Calculated properties

Cu3BiS3 (#19) / r2SCAN shifted to the HSE06 gap / calculated optical absorption onset relative to Eg 0.31 eV / direct absorption onset at α = 10 μm⁻¹ 2.45 eV / 589 nm absorption coefficient due to k-conserving transitions 3.7 per μm / limiting efficiency of a 0.5-micrometre-thick solar cell based on the direct absorption spectrum 19.2 %
SnCl4·3H2O (#14) / r2SCAN+rVV10 / calculated electronic band gap 4.0 eV